[rVV10] SiSe2 (P-3m1): volume of the conventional unit cell = 66.93 Å³, number of formula units Z = 1
[Stillinger-Weber (force field)] Zn2Cd2S3Se (P3m1): volume of the conventional unit cell = 183.6 Å³, number of formula units Z = 1
[PBE] Al2RhCo (P4/mmm): volume of the conventional unit cell = 50.42 Å³, number of atoms in the cell = 4
[MEAM (force field)] L12 MnNi3 (Pm-3m): volume of the conventional unit cell = 45.16 Å³, number of formula units Z = 1
[r2SCAN+rVV10] C20H15BrN2OS (P-1): volume of the conventional unit cell (80 atoms) = 847.2 Å³
[r2SCAN+rVV10] potassium metaaluminate (Pna2_1): volume of the conventional unit cell (Z = 4) = 229.5 Å³
[PBEsol] Al4Co (I4/m): volume of the conventional unit cell (10 atoms) = 138.7 Å³
[r2SCAN] Zn16PdPr2 (R3m): volume of the conventional unit cell (hexagonal axes) = 913.1 Å³, number of formula units Z = 3
[PBE] Fe2Co3Pd3 (Pmmm): volume of the conventional unit cell = 103.8 Å³, number of atoms in the cell = 8, volume per atom = 12.97 Å³
[r2SCAN] L12 yttrium trialuminide: volume of the conventional unit cell = 76.34 Å³, number of formula units Z = 1, volume per atom = 19.09 Å³
[r2SCAN+rVV10] rhombohedral graphite (carbon): volume of the conventional unit cell (hexagonal axes) = 52.00 Å³, number of atoms in the cell = 6
[r2SCAN] CrB-type scandium monosilicide (Cmcm): volume of the conventional unit cell (8 atoms) = 144.8 Å³, volume per atom = 18.10 Å³
[r2SCAN] Be3SiO5 (P-1): volume of the conventional unit cell = 490.3 Å³, number of atoms in the cell = 54
[r2SCAN+rVV10] AsSAt (P2_1/c): volume of the conventional unit cell (Z = 4) = 363.4 Å³, volume per atom = 30.28 Å³
[SevenNet-l3i5 (machine-learned potential)] PdBa (Pnma): volume of the conventional unit cell = 248.9 Å³, number of formula units Z = 4
[EAM (force field)] CuAg (P-3m1): volume of the conventional unit cell = 59.62 Å³, number of atoms in the cell = 4
[rev-vdW-DF2] Pb2Sn2SSe2Te (Pmm2): volume of the conventional unit cell = 246.3 Å³, number of formula units Z = 1, volume per atom = 30.79 Å³
[PET-MAD-S 1.6+D3(BJ) (machine-learned potential)] Hg4Cd2S3Se3 (P3m1): volume of the conventional unit cell (Z = 1) = 326.1 Å³
[AM05] Y2AgSn (Fm-3m): volume of the conventional unit cell (16 atoms) = 389.2 Å³
[r2SCAN] Al2C (P2_1/c): volume of the conventional unit cell (Z = 26) = 1002 Å³, volume per atom = 12.85 Å³
[r2SCAN] MgPH (Ama2): volume of the conventional unit cell = 210.8 Å³, number of formula units Z = 4
[r2SCAN] Ru2SrGe2B (P4/mmm): volume of the conventional unit cell = 99.18 Å³, number of atoms in the cell = 6, volume per atom = 16.53 Å³
[r2SCAN] bismuth(III) fluoride (P-3m1): volume of the conventional unit cell (4 atoms) = 65.96 Å³
[r2SCAN] AlPtMo6 (Pm-3): volume of the conventional unit cell = 122.9 Å³, number of atoms in the cell = 8
[PBE] zinc-blende ZnS (F-43m): volume of the conventional unit cell = 161.3 Å³, number of atoms in the cell = 8
[r2SCAN+U] Ta2TiMg2O8 (C2/c): volume of the conventional unit cell = 594.4 Å³, number of formula units Z = 4, volume per atom = 11.43 Å³
[HSE06] β-gallium sesquioxide (C2/m): volume of the conventional unit cell (20 atoms) = 210.6 Å³
[HSE06] Al2Ni (P2_1/m): volume of the conventional unit cell = 80.30 Å³, number of atoms in the cell = 6
[GFN1-xTB (tight binding)] Ge4Si3C (P3m1): volume of the conventional unit cell = 166.3 Å³, number of formula units Z = 1
[PBEsol] CoZrSi (P-62m): volume of the conventional unit cell (Z = 3) = 129.2 Å³
[SG4] Pd3ScMg2 (P4/mmm): volume of the conventional unit cell = 97.61 Å³, number of formula units Z = 1
[r2SCAN] Ir4B3 (Immm): volume of the conventional unit cell = 164.4 Å³, number of atoms in the cell = 14